Simulation summary

## MgCdZnS3 (Cm), neutral Cd vacancy, 36-atom cell
DD-RSH-CAM results
theoretical largest spacing between adjacent energy levels near the Fermi level: 2.505 eV
total spin moment ms of the cell: 2 Bohr magnetons
maximum local spin moment: 0.542 Bohr magnetons

## RbLiSb₂Se₄ (Cmcm)
r²SCAN+rVV10 results
atomic volume: 27 Å^3/atom